Crystal & Symmetry & System & Theory & Isomer shift against NpAl2 (Np) [mm/s] \\
\hline
NpSe2I12 & R-3m & 237Np Mössbauer spectrum & r²SCAN+rVV10 & 2 \\
Cs$_{3}$Ba$_{2}$NpS$_{6}$ & C2/m, no. 12 & 237Np Mössbauer parameters & r²SCAN+rVV10 & -19 \\
NpPO$_{4}$ & P2$_{1}$/c, no. 14 & 237Np Mössbauer parameters & r2SCAN & 37 \\
trigonal Cl6LiNpPb & P-31c & Np-237 Moessbauer spectrometry & r2SCAN & 29 \\
KNpO$_{3}$ & Pnma, no. 62 & 237Np Mössbauer parameters & r2SCAN & -35 \\
NaInNpBr$_{6}$ & P$\bar{3}$1c, no. 163 & 237Np Mössbauer parameters & r2SCAN & -1 \\
CsLiNpCl$_{6}$ & P$\bar{3}$1c, no. 163 & 237Np Mössbauer parameters & r2SCAN & -5 \\
Na$_{2}$Cr$_{2}$NpS$_{6}$ & C2/m, no. 12 & 237Np Mössbauer parameters & r2SCAN & -6 \\